DFT results

Q: What does r²SCAN+rVV10 give for P6322 BaAl2O4(0001) on Pnma BaCO3(100)?
A: The work of separation is 1.13 J m⁻², the shortest film–substrate distance is 2.57 angstrom and the interface dipole potential is -0.664 eV.

Q: What does r²SCAN+rVV10 give for a TmTl(100)/monoclinic Ga2O3(100) stack (remark: this method failed a lab check: work of separation)?
A: The work of separation is 3.10 J m⁻².

Q: What does r²SCAN+rVV10 give for a Zr3Te(110)/Sr2NBr(10-14) stack (remark: this method failed a lab check: work of separation)?
A: The work of separation is 1.58 J m⁻².

Task: estimate the r²SCAN+rVV10 result for a KF(100)/BaSiN2(010) stack.
Answer: work of separation 0.461 J m⁻², shortest film–substrate distance 2.71 angstrom and interface dipole potential 0.00551 eV

Task: estimate the r²SCAN+rVV10 result for a TiRu(110)/Si3Ge(112) [diamond structure (110)] stack (remark: this method failed a lab check: work of separation).
Answer: work of separation 3.81 J m⁻²

Task: estimate the r²SCAN+rVV10 result for Fm-3m Pt(100) on P4/nmm ZrSiS(001).
Answer: work of separation 2.20 J m⁻², shortest film–substrate distance 2.22 angstrom and junction contact potential 0.946 eV

Task: estimate the r²SCAN+rVV10 result for a PtSn(10-11)/IrO2(110) stack.
Answer: work of separation 2.36 J m⁻², shortest film–substrate distance 2.10 angstrom and junction contact potential -1.51 eV

Task: estimate the r²SCAN+rVV10 result for the Cr(110)/Si-terminated Ti3SiC2(0001) (312 MAX structure) interface (remark: this method failed its lab check).
Answer: work of separation 3.91 J m⁻² and W_ad (capped at 2γ_metal) 3.91 J m⁻²

Q: What does r²SCAN+rVV10 give for a cubic LaAlO3(100)/Na2S5(011) stack?
A: The work of separation is 0.90 J m⁻², the shortest film–substrate distance is 2.44 angstrom and the interface dipole potential is -0.53 eV.

Task: estimate the r²SCAN+rVV10 result for P4/nbm BaAl2Te4(100) on I41/a BaMoO4(101).
Answer: work of separation 0.24 J m⁻², shortest film–substrate distance 2.73 angstrom and interface dipole potential 1.70 eV

Task: estimate the r²SCAN+rVV10 result for Pnma Sr2Sn(101) on P21/c HfO2(10-1).
Answer: work of separation 1.42 J m⁻², shortest film–substrate distance 2.29 angstrom and interface dipole potential -0.590 eV

Q: What does r²SCAN+rVV10 give for a CsPbCl3(110)/RbHgF3(110) stack?
A: The work of separation is 0.55 J m⁻², the shortest film–substrate distance is 2.32 angstrom and the interface dipole potential is -0.19 eV.